Crystal & Symmetry & Functional & Result \\
\hline
monoclinic indium germanate & - & r2SCAN+D3(BJ) & unit cell volume (22 atoms) 283.4 Å³; volume per atom 12.88 Å³ \\
NiFe$_2$O$_4$ (nickel ferrite) & C2/m, #12 & r2SCAN+U & volume of the conventional unit cell (Z = 6) 429.2 Å³ \\
intermetallic NbPtAl & F$\bar{4}$3m, #216 & DFT (r2SCAN) & conventional cell volume 220.8 Å³; number of atoms in the cell 12 \\
intermetallic LiMg$_2$Ag & Fm$\bar{3}$m, #225 & DFT (r2SCAN) & volume of the conventional unit cell (16 atoms) 293.0 Å³; volume per atom 18.31 Å³ \\
MnCu3Zn4 & P4/mmm & DFT (PBEsol) & unit cell volume (Z = 1) 99.50 Å³ \\
CdO (cadmium oxide) & I4/mcm, #140 & hybrid DFT (HSE06) & conventional cell volume (16 atoms) 274.6 Å³; volume per atom 17.16 Å³ \\
Sn2PbSi & Pmm2 & DFT (PBE) & cell volume V 135.9 Å³; number of formula units Z 1; volume per atom 33.97 Å³ \\
niobium ruthenium boride NbRuB & Pmma, #51 & DFT (r2SCAN) & cell volume V (Z = 6) 218.9 Å³; volume per atom 12.16 Å³ \\
Li$_4$SrSe$_2$I$_2$ & P4/mmm, #123 & DFT (PBEsol) & volume of the unit cell 247.2 Å³; number of formula units Z 1; volume per atom 27.47 Å³ \\
Pd2Ag3 & R-3m & SevenNet-l3i5 (machine-learned potential) & unit cell volume (hexagonal axes, 15 atoms) 252.9 Å³ \\
SnGe & R3m & PBE+D3(BJ) & unit cell volume (hexagonal axes) 899.6 Å³; number of formula units Z 15 \\
Co3Au3Sn2 & P-4m2 & MACE-MPA-0 (machine-learned potential) & cell volume V (8 atoms) 128.9 Å³; volume per atom 16.11 Å³ \\
InGa$_2$NPAs & P1, #1 & DFT (r2SCAN) & unit-cell volume 229.5 Å³; number of formula units Z 2 \\
ordered Hf$_{0.75}$Zr$_{0.25}$S$_2$ & P$\bar{4}$2m, #111 & SevenNet-l3i5 (machine-learned potential) & cell volume V 249.7 Å³; number of atoms in the cell 12; volume per atom 20.81 Å³ \\
PF$_5$ (phosphorus pentafluoride) & P6$_3$/mmc, #194 & r2SCAN+rVV10 & conventional cell volume 149.6 Å³; number of formula units Z 2 \\
Ba3MgIr2 & Fd-3m & r2SCAN+rVV10 & unit-cell volume (96 atoms) 2624 Å³; volume per atom 27.33 Å³ \\